Calculated properties

According to phonons alone in PBEsol, at 300 K, P$_2$Pd$_7$Zn (space group I4/mmm) has a 300 K mean free path of conduction electrons of 10.5 nm.